{"formula": "Ca₂SnO₄", "sg": "Pbam", "xc": "r²SCAN", "band gap energy E_g at T = 300 K (r2SCAN) [eV]": 2.88, "lab value": "band gap 5.05 eV"}